DFT results

Q: What does r2SCAN+rVV10 give for Rb6SnBr8 [R-3, No. 148]?
A: The E_hull is 27 meV atom⁻¹, the cohesive energy Ec is 3.10 eV/atom, the volumetric mass density is 3.71 g/cc and the formation energy per atom including spin-orbit coupling is -1.741 eV/atom.

Task: estimate the r2SCAN+U result for Sr2YWO6 [P21/c, No. 14].
Answer: main component Vzz of the EFG tensor at Sr -4.92 ×10²¹ V/m², Sr quadrupolar asymmetry parameter ηQ 0.49, absolute value of eQV_zz/h at the strontium nucleus 36.3 MHz, max. NQR freq. (Sr) 5.93 MHz, main component Vzz of the EFG tensor at Y 4.70 ×10²¹ V/m² and Y quadrupolar asymmetry parameter ηQ 0.31

Q: What does PET-OMAD-S (machine-learned potential) give for ZnZr4In5 [P4/mmm, No. 123]?
A: The wavenumber of the lowest-lying optical phonon at the Brillouin zone centre (negative if imaginary) is 21.12 cm-1.

Task: estimate the r2SCAN result for Hf3MnIr2 [Cmmm, No. 65].
Answer: B0 208 GPa

Q: What does r2SCAN+rVV10 give for spinel MnSc2Se4?
A: The volumetric mass density is 4.51 g/cc and the cohesive energy Ec is 4.92 eV/atom.

Task: estimate the r2SCAN+rVV10 result for a (100)-oriented surface of LiHgVO4 [Cmcm, No. 63].
Answer: γ_surf 0.46 J m-2

Task: estimate the r2SCAN+rVV10 result for TlInCl3 [P-3, No. 147].
Answer: E_hull 1 meV atom⁻¹, cohesive energy Ec 3.09 eV/atom, volumetric mass density 4.75 g/cc and formation energy per atom including spin-orbit coupling -1.267 eV/atom

Q: What does r2SCAN give for Y2MnAl3 [P63/mmc, No. 194]?
A: The main component Vzz of the EFG tensor at Y is 2.96 ×10²¹ V/m², the Y quadrupolar asymmetry parameter ηQ is 0.00, the main component Vzz of the EFG tensor at Mn is 0.56 ×10²¹ V/m², the Mn quadrupolar asymmetry parameter ηQ is 0.00, the absolute value of eQV_zz/h at the manganese nucleus is 4.47 MHz and the max. NQR freq. (Mn) is 1.34 MHz.

Task: estimate the WC result for LiYS2 [R-3m, No. 166].
Answer: calculated VBM–CBM gap 1.86 eV

Q: What does r2SCAN give for NbRh2Zn [I4/mmm, No. 139] (sheared by +1.8% between the [001] and [110] axes)?
A: The average DOS within approximately ±0.2 eV of the Fermi level is 0.351 states/eV per atom, the average Fermi velocity is 5.894 10⁵ m/s, the strain energy is 1.609 meV atom⁻¹ and the stress in shear is 1.953 GPa.

Q: What does r2SCAN+rVV10 give for ordered SrTe0.5Se0.5 [R-3m, No. 166] (for T = 300 K)?
A: The lattice contribution to the thermal conductivity along a within one grain of size 100 nm is 5.6 W/m-K, the grain-interior phonon thermal conductivity parallel to b at 100 nm grain size is 5.6 W/m-K and the intragrain lattice thermal conductivity along c for a grain size of 100 nm is 6.0 W/m-K.

Task: estimate the r2SCAN result for colusite Cu13Ge3WS16.
Answer: elastic stiffness constant C11 111 GPa, elastic stiffness constant C12 64.1 GPa and elastic stiffness constant C44 46.6 GPa

Q: What does r2SCAN with HSE06 band edges give for W3Ti on top of a-ZrO2 (remark: a learned potential made the glass; doubtful)?
A: The barrier height ΦBp is 4.057 eV.

Task: estimate the AMSET without the carriers' screening of phonons (r2SCAN's bands fitted to HSE06's, with spin-orbit coupling) result for ordered W0.5Mo0.5Te2 [P-6m2, No. 187] (temperature: 900, bands: hse06, carriers: electrons, doping: 19).
Answer: n-type Seebeck coefficient S (10¹⁹ cm⁻³, 900 K, AMSET) -531 μV/K, (S²σ)_max along the best-performing axis (n-type, T = 900 K, AMSET) 84.4 μW/(cm K²) and thermoelectric power factor (PF) anisotropy ratio, best/worst axis, with electron doping optimised for the best axis (AMSET, T = 900 K) 3.1

Task: estimate the r2SCAN+rVV10 result for KAlSb4 [Pnma].
Answer: volume 32.8 Å³ per atom

Task: estimate the HSE06 result for Sr2ZnIrO6 [P-1, No. 2].
Answer: electronic dielectric constant 5.59, optical refractive index 2.36, n_max − n_min 0.020, reflectivity below the band gap 0.164 and clamped-ion polarisability 17.8 Å³ per formula unit

Q: What does r2SCAN and r2SCAN+rVV10 give for CaYCuTe2Se [Cmcm, No. 63]?
A: The largest ωLO among the polar modes is 215 cm-1.

Q: What does r2SCAN give for B2SeS2 [I41md, No. 109]?
A: The dNN(B–S) is 1.92 angstrom and the dNN(B–Se) is 2.03 angstrom.

Task: estimate the r2SCAN+rVV10 result for Cd3ZnBe2S6 [I-42d].
Answer: net magnetization 0.00 μ_B/atom

Q: What does r2SCAN give for a barium-on-strontium substitution (8-fold site) in Sr3PdP4 [Immm, No. 71] (on 1 of 12 sublattice sites)?
A: The lattice constant a is 4.730 angstrom, the unit-cell edge length b is 5.492 angstrom, the lattice parameter c is 15.29 angstrom, the mean distance between the dopant and its 8 nearest neighbours is 3.235 angstrom and the relative variation of the volume per atom is 0.978 %.

Q: What does r2SCAN give for a (100)-oriented surface of La2Pd3AlSi4 [P-4m2, No. 115] (top layer LaPd2Si2, then LaPdAlSi2)?
A: The electron work function is 3.92 eV.

Task: estimate the r2SCAN result for Sr2NiPdTe4 [C2/m, No. 12].
Answer: volumetric mass density 5.734 g/cc, mean nearest-neighbour distance 2.764 angstrom, lattice constant a 11.26 angstrom, unit-cell edge length b 7.588 angstrom, lattice parameter c 5.770 angstrom and β (conventional cell) 91.23 degrees

Q: What does vdW-DF2 give for CdSn2S3 [I4/mmm, No. 139] (remark: doubtful: it includes the strain energy of another functional's geometry)?
A: The ΔHf is -0.54 eV/atom.

Task: estimate the r2SCAN+U shifted to the HSE06 gap result for VOF [P2/m, No. 10].
Answer: calculated optical absorption onset relative to Eg 0.54 eV, E_onset (direct absorption, α = 10/μm) 2.31 eV, direct absorption coefficient at 589 nm 0.00 per μm and limiting efficiency of a 0.5-micrometre-thick solar cell based on the direct absorption spectrum 12.8 %

Task: estimate the HSE06 result for Sr2Ru2NiIrAs4 [C222, No. 21].
Answer: calculated VBM–CBM gap 0.00 eV

Q: What does BEEF-vdW give for ZrPtNi3Pd [Cm, No. 8] (ordered Cm structure with 42% unlike-atom pairs)?
A: The calculated VBM–CBM gap is 0.00 eV.

Q: What does r2SCAN+rVV10 give for Ta7S12 [C2/m, No. 12]?
A: The exfoliation energy is 27.1 meV Å⁻².

Task: estimate the optB86b-vdW result for ordered Ga0.5Al0.5Te [P-6m2, No. 187].
Answer: ΔHf -0.34 eV/atom

Q: What does r2SCAN+D3(BJ) give for K6H4ClF [C2/m, No. 12]?
A: The conduction-band effective mass is 0.56 m_e.

Task: estimate the r2SCAN result for ordered AlSb0.5As0.5 [I-42d, No. 122].
Answer: shear modulus 38 GPa and Young's modulus 96 GPa

Task: estimate the r2SCAN result for a (100)-oriented surface of ordered Cd0.25Zn0.75S [P-43m, No. 215] (top layer half a plane of Zn, then 2 S).
Answer: outward relaxation of surface Zn atoms relative to the slab center -1.07 angstrom

Q: What does PBEsol+SOC give for NiO [R-3m, No. 166] (-1% uniaxial strain parallel to [1-100])?
A: The largest single-site spin moment (m_max) is 1.257 μ_B and the maximum magnitude of the site-projected orbital moment is 0.120 μ_B.
In the lab, unstrained NiO (rhombohedral, R-3m) shows an ordered moment of 2 μB (for Ni, neutron diffraction).